Crystal, Symmetry, Functional, Result
Sb2OSe2, C2/m, r2SCAN+rVV10, band gap pressure coefficient -73.3 meV/GPa; theoretical band gap volume deformation potential 1.96 eV; theoretical rate of change of the minimum vertical gap with the natural logarithm of volume 1.71 eV; bulk modulus under hydrostatic loading 26.8 GPa
LaCu7O12, Im-3, r²SCAN, "band gap pressure coefficient 1.9 meV/GPa; theoretical band gap volume deformation potential -0.39 eV; theoretical rate of change of the minimum vertical gap with the natural logarithm of volume -1.26 eV; volume dependence of the magnetic moment, ∂ln m/∂ln V 0.18; bulk modulus under hydrostatic loading 202 GPa"
Na4Fe2O5, P21/c, r2SCAN+U, "band gap pressure coefficient 20.4 meV/GPa; theoretical band gap volume deformation potential -1.31 eV; theoretical rate of change of the minimum vertical gap with the natural logarithm of volume -0.83 eV; volume dependence of the magnetic moment, ∂ln m/∂ln V 0.04; bulk modulus under hydrostatic loading 64.4 GPa"
C34H20CaO8, P-1, r2SCAN+rVV10, band gap pressure coefficient -275 meV/GPa; theoretical band gap volume deformation potential 1.26 eV; theoretical rate of change of the minimum vertical gap with the natural logarithm of volume 0.38 eV; bulk modulus under hydrostatic loading 4.6 GPa
NaH2PO4·2H2O, P212121, r²SCAN, band gap pressure coefficient 153 meV/GPa; theoretical band gap volume deformation potential -3.84 eV; theoretical rate of change of the minimum vertical gap with the natural logarithm of volume -3.84 eV; bulk modulus under hydrostatic loading 25.0 GPa
C11H7Cl2NS, P21, r2SCAN+rVV10, band gap pressure coefficient -137 meV/GPa; theoretical band gap volume deformation potential 1.61 eV; theoretical rate of change of the minimum vertical gap with the natural logarithm of volume 1.13 eV; bulk modulus under hydrostatic loading 11.7 GPa
LiNiN, Pmc21, r²SCAN, "band gap pressure coefficient -76.3 meV/GPa; theoretical band gap volume deformation potential 2.67 eV; volume dependence of the magnetic moment, ∂ln m/∂ln V 0.46; bulk modulus under hydrostatic loading 35.0 GPa"
ordered Sr0.5Ca0.5F2, I41/amd, r²SCAN, band gap pressure coefficient 68.7 meV/GPa; theoretical band gap volume deformation potential -5.59 eV; theoretical rate of change of the minimum vertical gap with the natural logarithm of volume -5.59 eV; bulk modulus under hydrostatic loading 81.3 GPa
Sr4CoSbO8, Cmmm, r2SCAN+U, "band gap pressure coefficient -2.0 meV/GPa; theoretical band gap volume deformation potential 0.24 eV; theoretical rate of change of the minimum vertical gap with the natural logarithm of volume 0.18 eV; volume dependence of the magnetic moment, ∂ln m/∂ln V 0.03; bulk modulus under hydrostatic loading 117 GPa"
Na3In2(PO4)3, C2/c, r²SCAN, band gap pressure coefficient 76.5 meV/GPa; theoretical band gap volume deformation potential -6.73 eV; bulk modulus under hydrostatic loading 88.0 GPa
YbBi2O4I, P4/mmm, r²SCAN, "band gap pressure coefficient 133 meV/GPa; theoretical band gap volume deformation potential -8.92 eV; theoretical rate of change of the minimum vertical gap with the natural logarithm of volume -8.99 eV; volume dependence of the magnetic moment, ∂ln m/∂ln V -0.06; bulk modulus under hydrostatic loading 67.3 GPa"
Sr2Cu(SeO3)2Cl2, P21/c, r²SCAN, "band gap pressure coefficient -28.7 meV/GPa; theoretical band gap volume deformation potential 1.51 eV; theoretical rate of change of the minimum vertical gap with the natural logarithm of volume 1.50 eV; volume dependence of the magnetic moment, ∂ln m/∂ln V 0.06; bulk modulus under hydrostatic loading 52.7 GPa"
CrAsO4, Pnma, r2SCAN+U, "band gap pressure coefficient 37.3 meV/GPa; theoretical band gap volume deformation potential -3.89 eV; theoretical rate of change of the minimum vertical gap with the natural logarithm of volume -4.12 eV; volume dependence of the magnetic moment, ∂ln m/∂ln V 0.11; bulk modulus under hydrostatic loading 104 GPa"
GaTaO4, C2/m, r²SCAN, band gap pressure coefficient 11.2 meV/GPa; theoretical band gap volume deformation potential -2.10 eV; theoretical rate of change of the minimum vertical gap with the natural logarithm of volume -2.60 eV; bulk modulus under hydrostatic loading 188 GPa
AgP3Se6, C2, r2SCAN+rVV10, band gap pressure coefficient -159 meV/GPa; theoretical band gap volume deformation potential 3.56 eV; theoretical rate of change of the minimum vertical gap with the natural logarithm of volume 1.54 eV; bulk modulus under hydrostatic loading 22.4 GPa
hexagonal BaCoO3, -, r2SCAN+U, "band gap pressure coefficient -31.5 meV/GPa; theoretical band gap volume deformation potential 2.99 eV; theoretical rate of change of the minimum vertical gap with the natural logarithm of volume 0.76 eV; volume dependence of the magnetic moment, ∂ln m/∂ln V 0.96; bulk modulus under hydrostatic loading 94.9 GPa"